Calculations on a dilute Zn dopant in rhombohedral Co6Nb5Ta2 (space group R-3m, #166) with r2SCAN yield a zinc heat of solution of -0.21 eV, a ΔH_sol(Zn) at saturation of 0.15 eV and a change in supercell volume due to one Zn atom of 4.2 Å3.